DFT results

crystal & symmetry & method & result \\
\hline
Mn3P2 & C2/m & r²SCAN & nearest-neighbour bond length d(Mn–P) 2.27 angstrom \\
monoclinic Sc$_{2}$YLaS$_{4}$ & P2/m & r²SCAN & nearest-neighbour bond length d(Sc–S) 2.60 angstrom; nearest-neighbour bond length d(Y–S) 2.80 angstrom; nearest-neighbour bond length d(La–S) 2.87 angstrom \\
Y2Co2SnC & Immm & r²SCAN & nearest-neighbour bond length d(Co–C) 1.72 angstrom; nearest-neighbour bond length d(Co–Sn) 2.49 angstrom; nearest-neighbour bond length d(Y–C) 2.63 angstrom \\
Rb2Pm2HfTe6 & C2/m & r2SCAN+rVV10 & nearest-neighbour bond length d(Hf–Te) 2.92 angstrom; nearest-neighbour bond length d(Pm–Te) 3.14 angstrom; nearest-neighbour bond length d(Rb–Te) 3.60 angstrom \\
Ag2GeS3 & Cc & r²SCAN & nearest-neighbour bond length d(Ge–S) 2.17 angstrom; nearest-neighbour bond length d(Ag–S) 2.51 angstrom \\
trigonal TiP$_{2}$O$_{6}$F$_{2}$ & P$\bar{3}$m1 & r2SCAN+rVV10 & nearest-neighbour bond length d(P–O) 1.51 angstrom; nearest-neighbour bond length d(P–F) 1.55 angstrom; nearest-neighbour bond length d(Ti–O) 1.93 angstrom \\
cubic SnAuLaCa & F$\bar{4}$3m & r²SCAN & nearest-neighbour bond length d(Ca–Au) 3.31 angstrom; nearest-neighbour bond length d(Ca–Sn) 3.31 angstrom; nearest-neighbour bond length d(La–Au) 3.31 angstrom \\
cubic PbTlCaLi & F$\bar{4}$3m & r²SCAN & nearest-neighbour bond length d(Ca–Tl) 3.23 angstrom; nearest-neighbour bond length d(Li–Pb) 3.23 angstrom; nearest-neighbour bond length d(Li–Tl) 3.23 angstrom \\